Computed values

monoclinic CsTaV2O8 (#11) by r2SCAN => average volume per atom 17 Å³/atom
Nb2PdS6 (C2/m) by r2SCAN + spin-orbit coupling (remark: The undoped crystal's own electrons and holes change the coefficient by 10 μV/K or more up to 10²⁰ per cm³ at 300 K, up to 10²⁰ at 600 K and up to 10²¹ at 900 K, and the second set's often at heavier doping and lower temperature too. Those values, of which some even have their sign reversed, hang on the overlap, and on giving electrons and holes the same relaxation time. r2SCAN can close a real gap. HSE06 gives these bands a gap of 0.01 eV) => undoped electrical conductivity over relaxation time along the best-conducting direction at 300 K 140 ×10¹⁸ per Ω m s, undoped electrical conductivity over relaxation time along the best-conducting direction at 600 K 140 ×10¹⁸ per Ω m s, undoped electrical conductivity over relaxation time along the best-conducting direction at 900 K 140 ×10¹⁸ per Ω m s, undoped conductivity-to-relaxation-time ratio in the second most conductive principal direction at 300 K 19 ×10¹⁸ per Ω m s, undoped conductivity-to-relaxation-time ratio in the second most conductive principal direction at 600 K 19 ×10¹⁸ per Ω m s, undoped conductivity-to-relaxation-time ratio in the second most conductive principal direction at 900 K 19 ×10¹⁸ per Ω m s
hexagonal Hf3CoPd2Al3 (#189) by r2SCAN => average volume per atom 17 Å³/atom
orthorhombic Si2CGe (#42) by LDA => lowest q = 0 optical phonon frequency ν_opt (minus sign if imaginary) 156.3 cm⁻¹
rhombohedral Co2Pt2Ni3(11-20) (#166), film thickness 6.5 Å by PBEsol => density of states within about 0.2 eV of the Fermi energy 1.381 states/eV per atom, spin polarisation in the vicinity of the Fermi level -70.12 %, maximum site-projected spin moment 1.983 Bohr magnetons
trigonal Cs3Mg2PuBr9 (#164) by r2SCAN+rVV10 => distance between the nearest magnesium and bromine atoms 2.65 angstrom, distance between the nearest plutonium and bromine atoms 2.93 angstrom, distance between the nearest cesium and bromine atoms 3.86 angstrom
hexagonal Y6PdSb2 (#189) by r2SCAN+rVV10 => net magnetic moment μ 0.5 μB/atom
Pt (Cmcm) by LDA => lowest q = 0 optical phonon frequency ν_opt (minus sign if imaginary) -50.86 cm⁻¹
orthorhombic Y2CoS (#63) by r2SCAN => ρλ product along the least favorable axis 212 ×10⁻¹⁶ Ω m²
rhombohedral boron monosulfide by r2SCAN+rVV10 => mean linear thermal expansivity at 100 K 2.6 ppm/°C, mean linear thermal expansivity at 200 K 4.6 ppm/°C, mean linear thermal expansivity at 300 K 6.1 ppm/°C, mean linear thermal expansivity at 400 K 6.9 ppm/°C, mean linear thermal expansivity at 500 K 7.4 ppm/°C, mean linear thermal expansivity at 700 K 8.0 ppm/°C
C7H8ClN3O4 (Cc) by r2SCAN+rVV10 => distance between the nearest hydrogen and nitrogen atoms 1.02 angstrom, distance between the nearest hydrogen and oxygen atoms 1.06 angstrom, distance between the nearest carbon and hydrogen atoms 1.08 angstrom, distance between the nearest carbon and oxygen atoms 1.23 angstrom, distance between the nearest oxygen and nitrogen atoms 1.23 angstrom, distance between the nearest carbon and nitrogen atoms 1.33 angstrom
tetragonal BaAl2PtSi (#107), cell parameters taken from BaMg2PtSi by PBEsol => density of states within about 0.2 eV of the Fermi energy 0.470 states/eV per atom, Drude plasma energy ħω_p averaged over directions 4.339 eV, ħω_p,ab 4.640 eV, Drude plasma energy ħω_p along the c axis 3.663 eV, directionally averaged resistivity–mean free path product 15.81 10⁻¹⁶ Ω m², basal-plane resistivity scaling figure of merit (ρ0λ) 13.68 10⁻¹⁶ Ω m²
monoclinic caesium tetrafluoroberyllate (#14), missing fluorine atom, 4e site (0.03, 0.66, 0.42) by HSE06 => (+/0) charge transition level above the VBM 7.11 eV, (+/0) charge transition level below the CBM 1.41 eV, (0/-) charge transition level above the VBM 8.30 eV, (0/-) charge transition level below the CBM 0.22 eV
orthorhombic Sr5Nb5O17 (#58) by r2SCAN (remark: has imaginary modes) => largest imaginary phonon frequency -40 cm⁻¹
monoclinic Ag2ZnIn2S5 (#8) by PBEsol+D3 (remark: doubtful: the gap is so narrow that the bands may be inverted) => conduction-band effective mass 0.09 mₑ
Ta4FeRu3 (I4/mmm) by r2SCAN => average volume per atom 15 Å³/atom
orthorhombic LuTaN2O (#46) by SG4 => theoretical band-gap energy 1.0 eV
Ac2MgGeO6 (P4/mmm) by r2SCAN + spin-orbit coupling => valence-band spin splitting 0.00 meV, valence-band spin-splitting strength αv 0.00 eV Å, magnitude of the conduction-band spin splitting 0.00 meV, CB spin-splitting coefficient α 0.00 eV Å
trigonal KScSnBr6 (#163) by r2SCAN+rVV10 => magnitude of CQ(Sc) 0.844 MHz, highest ν_NQR(Sc) 0.181 MHz, Vzz(Sn) 1.40 ×10²¹ V/m², asymmetry parameter η of the Sn EFG tensor 0.00, Vzz(Br) -13.5 ×10²¹ V/m², asymmetry parameter η of the Br EFG tensor 0.36
melt-quenched amorphous Ga2O3, missing gallium atom, average over sites by HSE06 (remark: this method missed its lab check; a learned potential made the glass) => unrelaxed charge transition level from E_VBM, -2 → -3 in the -2 geometry 3.64 eV, vertical trap depth below the conduction band edge for q = -2 → -3 0.11 eV
trigonal SrPdWO6 (#149) by r2SCAN => Vzz(O) 9.62 ×10²¹ V/m², asymmetry parameter η of the O EFG tensor 0.23, magnitude of CQ(O) 5.96 MHz, highest ν_NQR(O) 1.77 MHz
rhombohedral Cs4BeSb2 (#166) by SG4 => average volume per atom 49 Å³/atom
Ni8Pt3Ga (Cm) by r2SCAN => density of states at the Fermi energy 0.82 per eV per atom
tetragonal Y3Co2Cu (#123) by r2SCAN => magnitude of CQ(Cu) 13.6 MHz, highest ν_NQR(Cu) 6.80 MHz